{"formula": "C6H8CdN10O4", "sg": "C2/c, #15", "xc": "r²SCAN+rVV10", "effective mass of electrons [m_0]": 25.00}
{"formula": "TeSO", "sg": "P-1", "xc": "r²SCAN+rVV10", "crystallographic density D_x [g/cm³]": 4.30, "energy above the convex hull of competing phases [meV atom⁻¹]": 97, "E_coh per atom [eV/atom]": 3.32}